[PET-MAD, anharmonic (SCPH), on a structure that the potential relaxed and DFT didn't] MoO₃ (space group R3c, No. 161), temperature: 300: lowest static mode wavenumber in the superlattice at 300 K from SCPH using a machine-learned force field = 58 1/cm, lowest static phonon frequency among unit-cell-doubling modes at 300 K from SCPH using a machine-learning interatomic potential = 80 1/cm, static frequency of the lowest-lying zone-centre optic mode, provided it is polar, at 300 K by SCPH with a machine-learning interatomic potential = 90 1/cm, σ^A (300 K, SCPH, MLIP, incl. zero-point motion) = 0.22, F_vib(300 K, SCPH, MLIP) = 48.0 meV atom⁻¹, onset temperature of phonon stability (SCPH, ML potential) = 0.0 K